Formula & Symmetry & Functional & Result \\
\hline
TaSiP & #129 & DFT (PBEsol) & unit cell volume (6 atoms) 88.87 Å³ \\
YAgGa2Al & #119 & r2SCAN meta-GGA & unit cell volume 189.4 Å³; number of atoms in the cell 10 \\
ZrGeSi & #15 & PET-OMat-S (machine-learned potential) & unit cell volume (Z = 4) 210.6 Å³ \\
Ti3VN4 & #139 & r2SCAN meta-GGA & unit cell volume (Z = 2) 150.2 Å³; volume per atom 9.390 Å³ \\